PET-OMat, harmonic, on a structure that the potential relaxed and DFT didn't gives trigonal PtWCl6 [P-3] a frequency of the softest zone-centre optic mode with a machine-learning interatomic potential (negative when imaginary) of -1 cm-1, a highest Γ-point phonon frequency without LO-TO splitting (machine-learning potential) of 398 cm-1, a lowest phonon frequency at cell-doubling wavevectors from a machine-learning potential (negative if imaginary) of -33 cm-1, an imaginary soft-mode frequency from an ML potential (most negative value, 0 if none) of -33 cm-1 and a maximum phonon frequency (machine-learning potential) of 399 cm-1.